LaYCN2O2 (space group P3m1)
functional: WC
conventional cell volume (7 atoms): 105.2 Å³

K2ThPuTe4 (space group P2/m)
functional: r2SCAN+rVV10
conventional cell volume (Z = 1): 293.8 Å³

La3Y2ScO9 (space group P3m1)
functional: PBEsol
conventional cell volume: 213.2 Å³
number of formula units Z: 1

NaCa2PO (space group P4/mmm)
functional: WC
conventional cell volume (Z = 1): 93.17 Å³

ZnCN2 (space group I-42d)
functional: r2SCAN+D4
conventional cell volume: 411.5 Å³
number of formula units Z: 8

L12 AuAg3 (space group Pm-3m)
functional: PBEsol
conventional cell volume: 66.73 Å³
number of formula units Z: 1

Ba3SrTe4 (space group Pm-3m)
functional: PET-OMAD-S (machine-learned potential)
conventional cell volume: 324.4 Å³
number of formula units Z: 1

LuNiGa (space group P-62m)
functional: r2SCAN
conventional cell volume: 149.9 Å³
number of formula units Z: 3

Na2Zn7Al (space group P-4m2)
functional: HSE06
conventional cell volume (10 atoms): 192.2 Å³

MgTiPd2 (space group Fm-3m)
functional: PBEsol
conventional cell volume (Z = 4): 246.0 Å³
volume per atom: 15.37 Å³

WMo4Al (space group P-1)
functional: HISS
conventional cell volume: 91.45 Å³
number of atoms in the cell: 6

HfW2S6 (space group P-31m)
functional: rVV10
conventional cell volume (Z = 1): 176.8 Å³

NaAgH2 (space group I-42d)
functional: r2SCAN
conventional cell volume: 209.3 Å³
number of atoms in the cell: 16

Ba3GaO5 (space group I4/mcm)
functional: r2SCAN
conventional cell volume: 619.2 Å³
number of atoms in the cell: 36

AgCdAsO4 (space group Pnma)
functional: r2SCAN
conventional cell volume (28 atoms): 399.0 Å³

Cs2PdC2 (space group P-3m1)
functional: r2SCAN
conventional cell volume (Z = 1): 148.0 Å³
volume per atom: 29.59 Å³

Co3Ni2Ge2Si3 (space group Cmmm)
functional: PBE+D3(BJ)
conventional cell volume (20 atoms): 238.5 Å³

Pd2AuHg (space group Fm-3m)
functional: PET-MAD-S 1.6 (machine-learned potential)
conventional cell volume: 272.2 Å³
number of atoms in the cell: 16

silicon carbide (space group P6_3/mmc)
functional: PBE
conventional cell volume (4 atoms): 34.13 Å³

WCuAl (space group Imma)
functional: r2SCAN
conventional cell volume (12 atoms): 160.1 Å³

Hf9Mo3CrGa (space group P6_3/mmc)
functional: PBE
conventional cell volume (Z = 2): 555.5 Å³
volume per atom: 19.84 Å³

RbUSe2 (space group R-3m)
functional: PBE
conventional cell volume (hexagonal axes): 379.0 Å³
number of atoms in the cell: 12

In2AlNSb2 (space group I-4m2)
functional: LDA
conventional cell volume (Z = 2): 300.4 Å³

Nb3Se2 (space group I4/mmm)
functional: r2SCAN+D3(BJ)
conventional cell volume: 191.9 Å³
number of formula units Z: 2

Fe2As2TeSe (space group P-1)
functional: r2SCAN
conventional cell volume: 202.7 Å³
number of formula units Z: 2

MnAlB (space group C2/m)
functional: r2SCAN
conventional cell volume (Z = 4): 125.0 Å³

L21 Pd2ZrSn
functional: PET-OMATPES (a learned potential that was trained on r2SCAN), at its own relaxed structure and not DFT's
conventional cell volume: 288.0 Å³
number of formula units Z: 4
volume per atom: 18.00 Å³

Be3Mg (space group P-6m2)
functional: PBEsol
conventional cell volume: 46.02 Å³
number of atoms in the cell: 4

Ca3Ta2O8 (space group P1)
functional: r2SCAN
conventional cell volume (39 atoms): 498.8 Å³

magnesium manganese silicate (space group Pc)
functional: PBE
conventional cell volume (Z = 2): 187.7 Å³

zinc-blende scandium nitride (space group F-43m)
functional: PBEsol
conventional cell volume: 113.9 Å³
number of atoms in the cell: 8

triiron aluminide (space group Fm-3m)
functional: LAK
conventional cell volume: 206.9 Å³
number of atoms in the cell: 16